With r²SCAN, we obtain for the calcium palladium gallium germanide CaPdGaGe in R3m, #160 a 300 K lattice-scattering resistivity in the basal plane of 27.07 uOhm cm, a phonon-limited electrical resistivity ρc at 300 K of 47.57 uOhm cm, an electron-phonon mass enhancement parameter λ of 0.692 and a conduction-electron mean free path at 300 K of 4.958 nm.
With r²SCAN, we obtain for Zr2TaIr in P42/mmc (on the lattice of Ti2TaIr) a 300 K lattice-scattering resistivity in the basal plane of 32.56 uOhm cm, a phonon-limited electrical resistivity ρc at 300 K of 36.52 uOhm cm, an electron-phonon mass enhancement parameter λ of 0.613 and a conduction-electron mean free path at 300 K of 3.356 nm.